We ran r2SCAN+rVV10 on Ta₂O₅–La₂O₃ glass (59 mol% Ta₂O₅, 41 mol% La₂O₃) (remark: a learned potential made the glass) and found that its mass density (ρ) is 7.337 g/cm^3, its elastic modulus is 87.695 GPa, its ⟨CN_cation⟩ is 6.474, its average bond length is 2.224 Å and its formation energy relative to the pure elements is -3.380 eV atom⁻¹.
We ran r²SCAN on orthorhombic Ti₂Y₂LiO₅S₂ (Immm, no. 71) and found that its 4d orbital population per Y atom (occupied states) is 1.3, its occupied Y 4d band center relative to the Fermi level is -5.14 eV, its 3d orbital population per Ti atom (occupied states) is 2.1, its occupied Ti 3d band center relative to the Fermi level is -5.61 eV, its 2p orbital population per O atom (occupied states) is 5.0 and its occupied O 2p band center relative to the Fermi level is -6.03 eV.
When monoclinic In₅Au₂Zr₄ (P2/m, no. 10) is calculated with r²SCAN, the interband ε2 at 3 eV is 16 and the interband ε2 at 5 eV is 11.
We ran r2SCAN+rVV10 on VTe3 (Cmcm) and found that its G-modulus is 27.0 GPa, its Young's modulus E is 66.1 GPa, its Poisson's ratio is 0.22, its calculated density is 7.14 g/cm^3, its incompressibility K is 31.2 GPa and its Ranganathan–Ostoja-Starzewski anisotropy index is 3.0.
When α-CaF₂ is calculated with diffusion Monte Carlo on cohesion (with LDA's fixed nodes, against r2SCAN), the change in cohesive energy on going from DFT to diffusion QMC is -0.09 eV atom⁻¹.
When triclinic GdCsCl₄ (P1̄, no. 2) is calculated with r2SCAN+rVV10, the largest sphere-integrated spin magnetic moment is 6.95 μB.
We ran r2SCAN+rVV10 with HSE06 band edges on a Ga_Ag center in chalcopyrite GaAgTe₂ (under the most favorable growth conditions for the defect) (remark: further charges may be stable) and found that its formation energy (EF = Eg/2) is 1.32 eV.
We ran GGA-PBEsol on Cu6Ga (R-3m) (on the lattice of Cu6Pb) and found that its electronic DOS in a window of about ±0.2 eV centered on the Fermi energy is 0.339 states/eV per atom, its elastic modulus C11 is 152.7 GPa, its elastic modulus C12 is 66.03 GPa, its elastic modulus C13 is 36.91 GPa, its elastic modulus C33 is 26.93 GPa and its elastic modulus C44 is 23.26 GPa.